First-principles data

compound; symmetry; method; result
AlSiTa; Fdd2; PET-OMAD-S (machine-learned potential); unit cell volume (Z = 8) 364.7 Å³
Nb2Se8SnW; Imm2; PBE+D3(BJ); "unit cell volume 529.8 Å³; number of atoms in the cell 24"
BiIn; Fm-3m; DFT-PBE; "unit cell volume 256.2 Å³; number of atoms in the cell 8"
AlCoCu; I4mm; DFT-PBE; "volume of the unit cell (Z = 2) 71.90 Å³; volume per atom 11.98 Å³"
Cd2AlIn3S8; R-3m; r2SCAN+rVV10; "cell volume V (hexagonal axes) 925.1 Å³; number of atoms in the cell 42"
ScTe; P-6m2; DFT-r2SCAN; cell volume V (Z = 1) 51.17 Å³
La2RhZn; P2_1/m; DFT-r2SCAN; "volume of the unit cell 206.9 Å³; number of atoms in the cell 8; volume per atom 25.86 Å³"
CuInNbRh; F-43m; PET-OMat-S (machine-learned potential); volume of the conventional unit cell (Z = 4) 258.9 Å³